Task: estimate the r²SCAN result for tetragonal Al2 Bi1 Lu1 O6 (P4/mmm).
Answer: theoretical electronic band gap 3.43 eV

Q: What does HSE06 give for orthorhombic Ga1 O3 Sb1 (Pcca)?
A: The theoretical electronic band gap is 2.71 eV.

Task: estimate the HSE06 result for monoclinic Cl1 I3 Pa1 (C2/m).
Answer: theoretical electronic band gap 2.89 eV

Q: What does HSE06 give for monoclinic Cl4 Ga1 In2 Tl1 (P2/m)?
A: The theoretical electronic band gap is 2.00 eV.

Q: What does GW (G0W0 from HSE06) give for monoclinic Cu2 Ni1 O4 Si1 (P2/m)?
A: The theoretical electronic band gap is 3.40 eV.

Task: estimate the HSE06 result for tetragonal Cd1 Cu2 O2 S2 Sr2 (I4/mmm).
Answer: theoretical electronic band gap 1.25 eV

Task: estimate the SCAN0 result for triclinic C16H4F6P2O2 (P-1).
Answer: theoretical electronic band gap 2.93 eV

Q: What does HSE06 give for orthorhombic C10H18AuClCuN4O4 (C2221)?
A: The theoretical electronic band gap is 3.96 eV.

Task: estimate the r²SCAN result for Sr2CuP2 (C2/m).
Answer: theoretical electronic band gap 0.00 eV

Task: estimate the revPBE+D3 result for orthorhombic barium tetratitanate (Pmmn).
Answer: theoretical electronic band gap 2.84 eV
When it is measured, the band gap is 3.7 eV.

Q: What does HSE06 give for monoclinic La4 Sb1 Sn1 Te2 (P2/m)?
A: The theoretical electronic band gap is 0.00 eV.

Q: What does r²SCAN give for cubic Po1 Se3 (Im-3m) ((001)-plane biaxial strain: +1.5%)?
A: The theoretical electronic band gap is 0.00 eV.